Calculated properties

We ran r²SCANh on La₂Bi₄O₉ (space group #5) and found that its heat of formation is -2.1 eV atom⁻¹.
When HgMnWO₆ (space group #149) is calculated with r²SCAN+U, the heat of formation is -1.7 eV atom⁻¹.